Calculated properties

Cu₂InO₄ [I4₁/a]
functional: r2SCAN
Cu RMS displacement per axis at 298 K: 0.065 Å
In RMS displacement per axis at 298 K: 0.069 Å
O RMS displacement per axis at 298 K: 0.075 Å

Nd₃FeGaS₇ [P6₃]
functional: r2SCAN
Nd RMS displacement per axis at 298 K: 0.095 Å
Fe RMS displacement per axis at 298 K: 0.110 Å
Ga RMS displacement per axis at 298 K: 0.092 Å
S RMS displacement per axis at 298 K: 0.095 Å

chromium tantalate (CrTaO₄) [I4₁md]
functional: r2SCAN+U
Cr RMS displacement per axis at 298 K: 0.055 Å
Ta RMS displacement per axis at 298 K: 0.056 Å
O RMS displacement per axis at 298 K: 0.069 Å

double perovskite Sr₂ErMoO₆
functional: r2SCAN+U
Sr RMS displacement per axis at 298 K: 0.089 Å
Er RMS displacement per axis at 298 K: 0.062 Å
Mo RMS displacement per axis at 298 K: 0.056 Å
O RMS displacement per axis at 298 K: 0.092 Å

AgCu2NbSe4 [P-42m]
functional: r2SCAN+rVV10
Ag RMS displacement per axis at 298 K: 0.149 Å
Cu RMS displacement per axis at 298 K: 0.126 Å
Nb RMS displacement per axis at 298 K: 0.088 Å
Se RMS displacement per axis at 298 K: 0.112 Å

Tb₂GeB₂O₈ [Pbcn]
functional: r2SCAN
Tb RMS displacement per axis at 298 K: 0.066 Å
Ge RMS displacement per axis at 298 K: 0.062 Å
B RMS displacement per axis at 298 K: 0.064 Å
O RMS displacement per axis at 298 K: 0.075 Å

BaRh₂ [Fd3̄m]
functional: r2SCAN
Ba RMS displacement per axis at 298 K: 0.097 Å
Rh RMS displacement per axis at 298 K: 0.102 Å

velikite (Cu₂HgSnS₄)
functional: r2SCAN
Cu RMS displacement per axis at 298 K: 0.135 Å
Hg RMS displacement per axis at 298 K: 0.144 Å
Sn RMS displacement per axis at 298 K: 0.097 Å
S RMS displacement per axis at 298 K: 0.104 Å

pentahydrite (MgSO₄·5H₂O)
functional: r2SCAN+rVV10
Mg RMS displacement per axis at 298 K: 0.109 Å
H RMS displacement per axis at 298 K: 0.189 Å
S RMS displacement per axis at 298 K: 0.099 Å
O RMS displacement per axis at 298 K: 0.135 Å

conichalcite calcium copper arsenate hydroxide
functional: r2SCAN
Ca RMS displacement per axis at 298 K: 0.087 Å
Cu RMS displacement per axis at 298 K: 0.084 Å
H RMS displacement per axis at 298 K: 0.140 Å
As RMS displacement per axis at 298 K: 0.070 Å
O RMS displacement per axis at 298 K: 0.093 Å

K₂Mn(SeO₃)₂ [R3̄m]
functional: r2SCAN+U
K RMS displacement per axis at 298 K: 0.142 Å
Mn RMS displacement per axis at 298 K: 0.097 Å
Se RMS displacement per axis at 298 K: 0.093 Å
O RMS displacement per axis at 298 K: 0.128 Å

wurtzite-stannite copper cadmium germanium sulfide
functional: r2SCAN
Cu RMS displacement per axis at 298 K: 0.126 Å
Cd RMS displacement per axis at 298 K: 0.120 Å
Ge RMS displacement per axis at 298 K: 0.088 Å
S RMS displacement per axis at 298 K: 0.098 Å

HfZr₂C₃ [P3̄m1]
functional: r2SCAN
Hf RMS displacement per axis at 298 K: 0.047 Å
Zr RMS displacement per axis at 298 K: 0.048 Å
C RMS displacement per axis at 298 K: 0.059 Å

CaRh₆As₄ [P6̄m2]
functional: r2SCAN
Ca RMS displacement per axis at 298 K: 0.088 Å
Rh RMS displacement per axis at 298 K: 0.075 Å
As RMS displacement per axis at 298 K: 0.068 Å

Li₂Ca₂Si₂O₇ [P6₁22]
functional: r2SCAN
Li RMS displacement per axis at 298 K: 0.106 Å
Ca RMS displacement per axis at 298 K: 0.098 Å
Si RMS displacement per axis at 298 K: 0.066 Å
O RMS displacement per axis at 298 K: 0.089 Å

NiIrSbO₆ [P4₂nm]
functional: r2SCAN+U
Ni RMS displacement per axis at 298 K: 0.058 Å
Ir RMS displacement per axis at 298 K: 0.046 Å
Sb RMS displacement per axis at 298 K: 0.051 Å
O RMS displacement per axis at 298 K: 0.070 Å